* La2Au7Al3 in P2/m, monoclinic: DFT-r2SCAN N(EF) 0.44 per eV per atom
* ZrRhBi in F-43m, cubic: MS0 atomic volume 21.6 Å^3/atom
* K2MgCl4 in I4/mmm: DFT-r2SCAN E_f -2.22 eV atom⁻¹
* interface of In0.4375Al0.5625As with AlAs0.5P0.5, coherently strained to (110)-oriented GaAs: HSE06 + SOC valence-band offset (first layer minus the second layer) 0.652 eV, computed Eg(first layer) 1.372 eV, computed Eg(second layer) 1.999 eV
* HoAgTe2 in P-421m: r2SCAN+rVV10 and r2SCAN (remark: signs depend on the cell's orientation) piezoelectric modulus d14 -3.7 pC/N, piezoelectric modulus d36 -14.5 pC/N
* Sc2Ga2Hf5O16 in C2/m: r2SCAN0 net magnetization 0.00 Bohr magnetons per atom
* W2MoSe2S4 in P-6m2, hexagonal, vacant sulfur site (Va_S), Wyckoff position 2h (1/3, 2/3, 0.41): r2SCAN+rVV10 with HSE06 band edges (remark: further charges may be stable) zero-phonon line for hole capture in charge state -1 1.20 eV, lattice reorganization energy λ (h⁺ capture, initial q = -1) 0.06 eV, photoluminescence peak energy for radiative recombination of a valence-band hole with the defect in charge state -1 1.14 eV, emission FWHM at 300 K for hole capture in charge state -1 0.13 eV
* Sc4FeAg3 in P4/mmm, tetragonal: DFT-r2SCAN Fe-site Vzz 1.30 ×10²¹ V/m², asymmetry parameter η of the Fe EFG tensor 0.00
* YSc2Ga6 in P6/mmm: DFT-r2SCAN average imaginary part of the interband relative permittivity (800–2500 nm) 23
* C6H13N3O2S in P-1: DFT-HSE06 computed smallest valence-to-conduction band separation at the same k-point 5.52 eV, computed fundamental gap including spin–orbit effects 5.46 eV
* SrLu2HfO6 in R-3, rhombohedral: DFT-HSE06 crystal density 7.906 g/cm^3, mean nearest-neighbour distance 2.150 Å, a-axis length 5.869 Å, length of lattice vector c 15.04 Å, average distance from the Lu site to its 6 nearest neighbors 2.269 Å
* amorphous Ta0.55Si0.45Ox: r2SCAN+rVV10 (remark: a learned potential made the glass) volumetric mass density 5.23 g/cm^3
* Ba2Sb (101) surface in I4/mmm, tetragonal: r2SCAN+rVV10 electron work function 2.14 eV
* SrHfTe3 in C2/m, monoclinic, T = 300 K: r2SCAN+rVV10 median phonon MFP for thermal transport 25 nm, median group velocity of heat-carrying phonons 1.5 km s⁻¹, median τph (heat carriers) 16 ps
* NbSe2Br2 in P-1: r2SCAN + SOC (remark: The undoped crystal's own electrons and holes change the coefficient by 10 μV/K or more up to 10¹⁸ per cm³ at 900 K, and the second set's often at heavier doping and lower temperature too. Those values hang on the gap, and on giving electrons and holes the same relaxation time. r2SCAN usually makes a gap too narrow. HSE06 gives these bands a gap of 1.84 eV) ni at 600 K 4.6e+15 per cm³, ni at 900 K 3.9e+17 per cm³
* In2CuGa3O6 in C2/m, monoclinic, +3% equibiaxial strain in (001): DFT-r2SCAN a-axis length 5.305 Å, unit cell dimension b 9.161 Å, length of lattice vector c 6.521 Å, crystal density 6.507 g/cm^3, mean nearest-neighbour distance 2.018 Å, distance from oxygen to the closest atom in its first coordination shell 1.966 Å